DFT results

According to HISS, tetragonal Sc4ZrZn (P4/mmm) has a density of states within about 0.2 eV of the Fermi level of 0.674 states/eV per atom.